Simulation summary

Q: What does r2SCAN+rVV10 give for La6SSb5 [C2/m]?
A: The energy above the hull (EAH) is 15 meV atom⁻¹, the cohesive energy Ec is 5.20 eV per atom, the DOS at the Fermi level is 0.23 per eV per atom, the Sommerfeld parameter γ from the bare DOS at EF is 6.5 mJ/(mol K²), the crystallographic density Dx is 6.14 g/cm^3 and the formation energy E_f calculated with spin–orbit coupling (SOC) is -1.667 eV per atom.